Simulation summary

According to r2SCAN with spin–orbit coupling, negative charge carriers (e⁻) in ZnSe [No. 160] has a maximum power factor per unit relaxation time (PF/τ) at 300 K of 1.4 ×10¹⁰ W/(m K² s), a maximum power factor per unit relaxation time (PF/τ) at 600 K of 3.9 ×10¹⁰ W/(m K² s) and a maximum power factor per unit relaxation time (PF/τ) at 900 K of 7.1 ×10¹⁰ W/(m K² s).
According to r2SCAN, Ru5Co2Ni [R-3m] has an E_form of 0.33 eV/atom.
According to r2SCAN+rVV10, Sc3YTe6 [No. 6] has an E_form of -1.46 eV/atom.
According to PET-OMAD-S (machine-learned potential), Mg8SnGe3 [Pm-3m] has a Voigt–Reuss–Hill shear modulus of 31.61 GPa, an E_VRH of 77.55 GPa, a highest zone-center phonon frequency of the computed cell of 307.2 cm-1, an excess enthalpy over a mechanical mixture of Fm-3m Mg2Ge and Fm-3m Mg2Sn of 11.73 meV per atom, an isotropic Poisson ratio (VRH) of 0.227 and a longitudinal sound velocity v_l (polycrystalline) of 5.227 km/s.